DFT results

Q: What does PBEsol+DMFT give for Ti2GeN (space group P6_3/mmc)?
A: The γel is 5.776 mJ/(mol K²).

Q: What does PBEsol+DMFT give for Ru2CoAl3 (space group P4/mmm)?
A: The γel is 11.454 mJ/(mol K²).

Task: estimate the PBEsol+DMFT result for NbV5N3 (space group Cm).
Answer: γel 14.661 mJ/(mol K²)

Task: estimate the PBEsol+DMFT result for 1T-TiTe2 (space group P-3m1).
Answer: γel 3.783 mJ/(mol K²)

Task: estimate the PBEsol+DMFT result for rutile VO2 (space group P4_2/mnm) (at 5 GPa).
Answer: γel 18.138 mJ/(mol K²)

Q: What does PBEsol+DMFT give for TiFe3Al2 (space group P4/mmm)?
A: The γel is 30.396 mJ/(mol K²).

Task: estimate the PBEsol+DMFT result for CrRu3 (space group Pm-3m).
Answer: γel 14.120 mJ/(mol K²)

Task: estimate the PBEsol+DMFT result for CuPdP (space group F-43m).
Answer: γel 3.573 mJ/(mol K²)

Q: What does PBEsol+DMFT give for Ta2W2MoN5 (space group P3m1) (+0.8% uniaxial strain along [0001])?
A: The γel is 10.59 mJ/(mol K²).

Task: estimate the PBEsol+DMFT result for TiFe2Cd (space group P4/mmm).
Answer: γel 69.08 mJ/(mol K²)

Q: What does PBEsol+DMFT give for V2TiSi2C5 (space group P3m1) (+1% biaxial strain in the (0001) plane)?
A: The γel is 12.65 mJ/(mol K²).

Task: estimate the PBEsol+DMFT result for Ti4CoCu (space group P4/mmm).
Answer: γel 13.356 mJ/(mol K²)